DFT results

compound, symmetry, system, theory, remark, result
zircon-type YAsO4, I41/amd, interstitial P, r2SCAN, with the framework broken, binding energy for single-P insertion -2.44 eV
La4TiV4O15, C2/c, -, r2SCAN, -, largest atomic magnetic moment 1.09 μB; J_s 0.00 T; ferromagnetic stabilization energy relative to the lowest competing magnetic order -7 meV per magnetic atom
In3GaAlAs5, Cm, -, r2SCAN, -, formation enthalpy -0.4 eV atom⁻¹
Zr2Ni4InAl, P-3m1, -, r2SCAN, -, density of states at the Fermi level 0.64 per eV per atom
NaTl3Pa2Te6, C2/m, -, HSE06, -, computed E_gap 1.3 eV
Rb2PuO2Cl4(001), C2/m, "outermost layer Rb, subsurface O, from the bulk band edges", r2SCAN+rVV10, -, surface ionization energy 6.4 eV
ZnInAlS4, I-4, -, r2SCAN, -, electron effective mass 0.28 m_0
MoSe2(0001) deposited on ScAl3N4(010) [wurtzite (11-20)], -, -, r2SCAN+rVV10, -, work per unit area to separate the interface into two free surfaces 0.43 J m-2; minimum distance across the interface d_min 3.01 Å; interfacial dipole 0.16 eV